First-principles data

compound, space group, system, theory, remark, result
Ce2N2Se, P-3m1, -, TASK, -, calculated bandgap 1.41 eV
PbZrO4, I41md, -, r²SCAN, -, "u_rms,∥c(Pb, 298 K) 0.057 Å; u_rms,⊥c(Pb, 298 K) 0.071 Å; u_rms,∥c(Zr, 298 K) 0.060 Å; u_rms,⊥c(Zr, 298 K) 0.077 Å; u_rms,∥c(O, 298 K) 0.075 Å; u_rms,⊥c(O, 298 K) 0.092 Å"
Sr8Se5S2, I4/mmm, -, r2SCANh, -, calculated lowest direct bandgap 1.35 eV; calculated band gap with SOC 0.86 eV; D_calc 4.04 g/cm³; ΔE vs. competing phases 38 meV/atom
Sc2RhIn, P4/mmm, -, r²SCAN, -, ε_2^inter(0.5 eV) 36; ε_2^inter(0.75 eV) 25; ε_2^inter(1 eV) 24; ε_2^inter(1.25 eV) 28; ε_2^inter(1.5 eV) 23; ε_2^inter(2 eV) 15
InGaCl6, C2, -, HSE06+BSE, -, binding energy E_b of the lowest-energy direct exciton 1.280 eV; energy of the lowest optically active exciton 4.451 eV; BSE refractive index at 589 nm 1.976
Mn2Co2IrPtGa2, P-4m2, -, r²SCAN, "metallic, and in good metals electrons carry most of the heat", bulk/shear modulus ratio 2.46; v_l 4.93 km s⁻¹; transverse wave speed c_T 2.53 km s⁻¹; average sound velocity 2.83 km s⁻¹; θ_Debye 358 K; lower limit of lattice thermal conductivity 1.0 W/(m K)
Ta2Te9, P-1, -, r2SCAN+rVV10, -, ΔH_f -0.24 eV/atom
Ba2Y(CO3)2F3, Pbcn, -, r²SCAN, -, ΔH_f -3.05 eV/atom
stannite Cu2HgSiTe4, I-42m, "Pd-on-Cu substitution, dopant: Pd, 25%", HSE, -, calculated maximum bandgap in the neighbourhood of the Fermi energy 0.406 eV; calculated gap between the highest occupied and lowest unoccupied levels 0.000 eV
Cu3Au-type Ni3Sn, -, under biaxial strain of -1.5% in the (001) plane, r²SCAN, -, frequency of the lowest Γ-point optical mode (negative values denote imaginary frequencies) 143.7 cm-1
SrNi(CO3)2, R-3, -, r2SCAN+U, -, bulk modulus K 99 GPa
IrPt2Zn3, Cmmm, -, r²SCAN, -, unscreened Drude plasma frequency ħω_p 5.59 eV; minimum unscreened plasma energy over polarizations 5.37 eV; position of the lowest plasmon resonance 19.71 eV; plasmonic figure of merit −ε′/ε″ at 633 nm 0.24; fraction of incident sunlight absorbed by an opaque specimen 39 %; daylight transmission at 10 nm thickness 25 %
Ca2As, I4/mmm, -, HSE06+SOC, -, intrinsic conductivity per unit relaxation time (σ/τ) at room temperature 0.0029 ×10¹⁸ per Ω m s; intrinsic conductivity per unit relaxation time (σ/τ) at T = 600 K 0.29 ×10¹⁸ per Ω m s; intrinsic conductivity per unit relaxation time (σ/τ) at T = 900 K 1.5 ×10¹⁸ per Ω m s
ZrSc2Pt3Pd3In3, Imm2, under biaxial strain of +2% in the (100) plane, GGA-PBEsol, -, frequency of the lowest Γ-point optical mode (negative values denote imaginary frequencies) 30.98 cm-1
KPuN2, R-3m, -, r²SCAN, -, ΔH_f -0.92 eV/atom
BaCu2Al, R-3m, "under uniaxial strain of +2.25% in the [0001] direction, other dimensions fixed", r²SCAN, -, frequency of the lowest Γ-point optical mode (negative values denote imaginary frequencies) 50.98 cm-1
C11H14BCoF4, Cc, -, r2SCAN+rVV10, -, ⟨q_Bader⟩(Co) 0.80 e; ⟨q_Bader⟩(B) 2.51 e; ⟨q_Bader⟩(C) -0.11 e; ⟨q_Bader⟩(H) 0.10 e; ⟨q_Bader⟩(F) -0.87 e
WO2F2, Cmcm, holes, r2SCAN+SOC, -, (S²σ/τ)_max at room temperature 15 ×10¹⁰ W/(m K² s); (S²σ/τ)_max at T = 600 K 29 ×10¹⁰ W/(m K² s); (S²σ/τ)_max at T = 900 K 42 ×10¹⁰ W/(m K² s)
kyawthuite (bismuth antimonate), C2/c, -, r²SCAN, -, fixed-lattice el-ph contribution to dE_g/dT at room temperature -0.73 meV/K; electron-phonon zero-point renormalization of the band gap (fixed lattice) -429 meV; vibrational correction to the static bandgap at room temperature without lattice expansion -555 meV
Na13Pb2, P-1, -, r²SCAN, -, ΔH_f -0.10 eV/atom
CrRhAs, P-62m, -, r2SCAN+SOC, -, magnetocrystalline anisotropy K 0.67 MJ/m³; magnetic anisotropy energy (MAE) 0.19 meV per magnetic atom
Ba2Zn, I4/mmm, "(101)-oriented surface, Ba termination above Zn", r2SCAN+rVV10, -, scalar surface stress ½ Tr f (positive if tensile) -0.1 N/m
C2H6N2O, P2_12_12_1, -, r2SCAN+rVV10 shifted to the HSE06 gap, -, "direct absorption edge (α = 1 μm⁻¹) 6.08 eV; calculated excess of the optical onset over the energy gap 0.02 eV; direct absorption edge (α = 10 μm⁻¹) 6.09 eV; α_dir(589 nm) 0.00 per μm; ideal solar cell efficiency η (thickness L = 0.5 μm, direct absorption) 0.0 %"
SrSi7N10, Pc, -, r²SCAN, -, high-frequency relative permittivity 3.94; ε_ion 11.3; refractive index n 1.98; birefringence 0.018; reflectance in the transparent region below the gap 0.109; electronic contribution to the polarizability 25.1 Å³ per formula unit
Cs2Sn2ICl5, Amm2, -, r2SCAN+rVV10, -, energy above the hull (EAH) 31 meV/atom; E_coh per atom 3.23 eV/atom; D_calc 3.70 g/cm³; SOC-corrected formation energy -1.576 eV/atom
Ba2LaSbO6, C2/m, CB electrons, r2SCAN+SOC, -, maximum power factor divided by relaxation time at room temperature with a Seebeck coefficient magnitude of at least 100 μV/K 5.4 ×10¹⁰ W/(m K² s)
TiTa2Pd, P4mm, -, r²SCAN, -, product of resistivity and electron mean free path along the least favourable axis 14.7 ×10⁻¹⁶ Ω m²
Bi2CmO4Cl, P4/mmm, -, r²SCAN, -, calculated band gap with SOC 0.11 eV
Ca3Ga2P4, C2/c, "Eu-on-Ca substitution, 4e site (0, 0.1, 0.25)", r2SCAN with HSE06 band edges, -, (+/0) charge transition level above the VBM 0.17 eV; (+/0) charge transition level below the CBM 1.51 eV
Zn2InVO6, C2/c, -, r²SCAN, -, ΔH_f -1.95 eV/atom
Sr2Ir4ZnGe3, P-4m2, -, r²SCAN, -, bulk modulus K 137 GPa
CsCeTe4, P4/nbm, -, r2SCAN+rVV10, -, 300 K effective density of valence-band states N_V 9.6e+19 cm⁻³; VB1–VB2 splitting in the spin channel of the VBM 0.00 eV; magnitude of the VBM offset between spin channels 0.03 eV